Simulation summary

| Compound | Symmetry | System | Theory | Softest optical mode frequency at q = 0 (negative if unstable) [1/cm] |
|---|---|---|---|---|
| SnHfS₃Te | #156 | using the TiSnS₃Te cell parameters | r²SCAN+D3(BJ) | 21.99 |
| Cu₂ScMg | #225 | - | r2SCAN | 98.02 |